| Formula | Space group | Theory | Result |
|---|---|---|---|
| EuSe2 | Immm, orthorhombic | MACE-MPA-0 (machine-learned potential) | cell volume 337.3 Å³; number of atoms in the cell 12 |
| Zr2SSe3 | P3m1, trigonal | LDA | volume of the unit cell 137.7 Å³; number of formula units Z 1 |
| YPd2Pt | P4/mmm, tetragonal | r²SCAN | unit cell volume (4 atoms) 68.72 Å³; volume per atom 17.18 Å³ |
| ScSe | P-6m2, hexagonal | r²SCAN | unit cell volume 41.28 Å³; number of atoms in the cell 2 |
| CoRu5Sn6 | C2/m, monoclinic | CHGNet 0.3.0 (machine-learned potential) | cell volume V (Z = 2) 468.3 Å³; volume per atom 19.51 Å³ |
| Ba2Hg3As2O2 | I4/mmm, tetragonal | PBEsol | unit cell volume 385.8 Å³; number of atoms in the cell 18 |
| ZnV2O6 | C2/m, monoclinic | HSEsol | unit-cell volume 221.9 Å³; number of formula units Z 2 |
| Nb14BeAl6C7 | P63/m, hexagonal | PBEsol | volume of the conventional unit cell 795.8 Å³; number of formula units Z 2 |
| HfPd | Pmma | PBEsol | unit cell volume (Z = 2) 70.12 Å³; volume per atom 17.53 Å³ |
| SnSi3C2Ge2 | Cm, monoclinic | r²SCAN | volume of the unit cell 257.0 Å³; number of atoms in the cell 16 |
| RbLiHgF6 | P312, trigonal | PET-MAD-S 1.6 (machine-learned potential) | unit cell volume 156.4 Å³; number of formula units Z 1 |
| ZrHfN2 | R-3m, rhombohedral | LDA | volume of the conventional unit cell (hexagonal axes) 136.5 Å³; number of formula units Z 3 |